Crystal & Symmetry & Theory & Result \\
\hline
cubic ZrNiCu$_{4}$ & #216 & DFT-r2SCAN & energy above hull 27 meV/atom; cohesive energy 4.48 eV/atom; states at Fermi level 0.31 per eV per atom; unenhanced Sommerfeld coefficient 4.32 mJ/(mol K²); density 8.63 g/cm³ \\
tetragonal RbCu$_{4}$Se$_{3}$ & #123 & DFT-r2SCAN & energy above hull 12 meV/atom; cohesive energy 3.44 eV/atom; states at Fermi level 0.39 per eV per atom; unenhanced Sommerfeld coefficient 7.36 mJ/(mol K²); density 5.94 g/cm³ \\
monoclinic Bi$_{4}$As$_{3}$S & #6 & r²SCAN+rVV10 & energy above hull 73 meV/atom; cohesive energy 2.86 eV/atom; states at Fermi level 0.37 per eV per atom; unenhanced Sommerfeld coefficient 6.96 mJ/(mol K²); density 8.41 g/cm³; formation energy with spin-orbit coupling -0.015 eV/atom \\
La2Cu3Zn2 & C2/m & DFT-r2SCAN & energy above hull 55 meV/atom; cohesive energy 3.43 eV/atom; states at Fermi level 0.70 per eV per atom; unenhanced Sommerfeld coefficient 11.48 mJ/(mol K²); density 6.86 g/cm³ \\
Mg4PdAl & I422 & DFT-r2SCAN & energy above hull 37 meV/atom; cohesive energy 2.73 eV/atom; states at Fermi level 0.29 per eV per atom; unenhanced Sommerfeld coefficient 4.14 mJ/(mol K²); density 3.27 g/cm³ \\
orthorhombic MoMnCo$_{6}$ & #25 & DFT-r2SCAN & energy above hull 185 meV/atom; cohesive energy 4.52 eV/atom; states at Fermi level 0.83 per eV per atom; unenhanced Sommerfeld coefficient 15.60 mJ/(mol K²); density 9.07 g/cm³ \\
orthorhombic Y$_{3}$RhPt$_{2}$InSn$_{2}$ & #38 & DFT-r2SCAN & energy above hull 0.0 meV/atom; cohesive energy 5.35 eV/atom; states at Fermi level 0.43 per eV per atom; unenhanced Sommerfeld coefficient 9.09 mJ/(mol K²); density 9.60 g/cm³; formation energy with spin-orbit coupling -1.105 eV/atom \\
tetragonal La$_{2}$Pd$_{3}$Ga$_{4}$Ge & #115 & DFT-r2SCAN & energy above hull 47 meV/atom; cohesive energy 4.35 eV/atom; states at Fermi level 0.56 per eV per atom; unenhanced Sommerfeld coefficient 13.1 mJ/(mol K²); density 7.97 g/cm³ \\
monoclinic AuTeSe$_{4}$ & #12 & r²SCAN+rVV10 & energy above hull 104 meV/atom; cohesive energy 2.80 eV/atom; states at Fermi level 0.41 per eV per atom; unenhanced Sommerfeld coefficient 5.76 mJ/(mol K²); density 6.89 g/cm³; formation energy with spin-orbit coupling 0.054 eV/atom \\
MgIr3B4 & Cmcm & DFT-r2SCAN & energy above hull 42 meV/atom; cohesive energy 6.31 eV/atom; states at Fermi level 0.17 per eV per atom; unenhanced Sommerfeld coefficient 3.12 mJ/(mol K²); density 12.45 g/cm³; formation energy with spin-orbit coupling -0.315 eV/atom \\
Ca2PtGa12 & P4/mmm & DFT-r2SCAN & energy above hull 4 meV/atom; cohesive energy 3.34 eV/atom; states at Fermi level 0.26 per eV per atom; unenhanced Sommerfeld coefficient 9.0 mJ/(mol K²); density 6.38 g/cm³; formation energy with spin-orbit coupling -0.415 eV/atom \\
tetragonal Ca$_{2}$FeNi$_{3}$Ge$_{4}$ & #115 & DFT-r2SCAN & energy above hull 49 meV/atom; cohesive energy 4.29 eV/atom; states at Fermi level 0.48 per eV per atom; unenhanced Sommerfeld coefficient 11.4 mJ/(mol K²); density 6.13 g/cm³ \\
tetragonal Tl$_{3}$Cr$_{2}$Cl$_{7}$ & #139 & r²SCAN+U+rVV10 & energy above hull 22 meV/atom; states at Fermi level 0.16 per eV per atom; unenhanced Sommerfeld coefficient 4.6 mJ/(mol K²); density 5.22 g/cm³; formation energy with spin-orbit coupling -1.210 eV/atom \\
orthorhombic TaPdB & #63 & DFT-r2SCAN & energy above hull 0.0 meV/atom; cohesive energy 6.75 eV/atom; states at Fermi level 0.34 per eV per atom; unenhanced Sommerfeld coefficient 2.43 mJ/(mol K²); density 13.35 g/cm³; formation energy with spin-orbit coupling -0.669 eV/atom \\
Sr2Pd4InSn & P-3m1 & DFT-r2SCAN & energy above hull 21 meV/atom; cohesive energy 3.92 eV/atom; states at Fermi level 0.47 per eV per atom; unenhanced Sommerfeld coefficient 8.88 mJ/(mol K²); density 7.24 g/cm³; formation energy with spin-orbit coupling -0.710 eV/atom \\
cubic LiLu$_{2}$Ir & #225 & DFT-r2SCAN & energy above hull 0.0 meV/atom; cohesive energy 5.03 eV/atom; states at Fermi level 0.44 per eV per atom; unenhanced Sommerfeld coefficient 4.12 mJ/(mol K²); density 11.79 g/cm³; formation energy with spin-orbit coupling -0.691 eV/atom \\